| Compound | Symmetry | Functional | Remark | Result |
|---|---|---|---|---|
| SnNb2O6 | C2/c | r2SCAN+rVV10 | - | total spin moment per formula unit 0.00 μB |
| CoFe₂Cu₃ | Pm | GGA-PBEsol | another spin order may be lower | magnetic moment 6.57 μB per formula unit |
| HgLa₃O₂ | P3̄m1 | r²SCAN | - | magnetic moment 1.19 μB per formula unit |
| HfMgF₆ | Fm3̄m | PBE0 | - | net moment 0.00 μB/formula unit |
| FeIn₂RbF₁₀ | Pmma | PBE+U | - | magnetic moment 0.00 μB per formula unit |
| ErHSe | P6̄m2 | r2SCAN+rVV10 | 4f moments left out | total spin moment 0.00 μB/formula unit |
| VCr2Pt8 | Immm | GGA-PBEsol | other calculations of this phase find no net moment | magnetic moment 4.69 μB per formula unit |
| wurtzite-stannite MgCu₂SiSe₄ | - | r2SCAN+rVV10 | - | total magnetic moment per formula unit 0.00 μB |
| Sr2NiGaO5 | Ima2 | r²SCAN | another spin order may be lower | magnetic moment per formula unit 1.01 μB |
| Co₅Fe | P6̄2m | GGA-PBEsol | - | total spin moment 10.17 μB/formula unit |
| Hf7Nb2N9 | Fm-3m | r²SCAN | - | magnetic moment 0.00 μB per formula unit |
| MoPr₂B₂O₉ | P1̄ | HSE | 4f moments left out | magnetic moment 0.00 μB per formula unit |